Calculated properties

trigonal InOsRe₂Ta₂ [P3̄m1] by r2SCAN → unit-cell volume (Z = 1) 97.98 Å³
SrTi2Bi2O [P4/mmm] by r2SCAN → unit cell volume (Z = 1) 139.1 Å³
orthorhombic CuLa₂CsSe₄ [Cmcm] by r2SCAN → cell volume V 976.3 Å³, number of formula units Z 4
Np2Rh2In [P4/mbm] by MACE-MPA-0 (machine-learned potential) → volume of the unit cell (10 atoms) 210.9 Å³, volume per atom 21.09 Å³
hexagonal Lu₂O₃ by MACE-MPA-0+D3(BJ) (machine-learned potential) → volume of the unit cell (5 atoms) 62.21 Å³, volume per atom 12.44 Å³
Cd2AlIn3O8 [R-3m] by r2SCAN → cell volume (hexagonal axes) 545.5 Å³, number of formula units Z 3
tetragonal Zn₃Ge [I4/mmm] by PBE → cell volume V (8 atoms) 129.8 Å³, volume per atom 16.22 Å³
cubic InPtMgLu [F4̄3m] by r2SCAN → cell volume V 307.5 Å³, number of atoms in the cell 16, volume per atom 19.22 Å³
orthorhombic BaHOBr [Pnma] by HSE06 → cell volume V (16 atoms) 358.7 Å³, volume per atom 22.42 Å³
tetragonal PtAcSi [I4₁md] by r2SCAN → unit cell volume (Z = 4) 285.2 Å³
TaNb6 [I4/mmm] by r²SCAN+SOC → unit cell volume 252.4 Å³, number of formula units Z 2
orthorhombic Zr₅PbBa₄O₁₅ [Cmmm] by PBE → volume of the conventional unit cell 751.1 Å³, number of atoms in the cell 50, volume per atom 15.02 Å³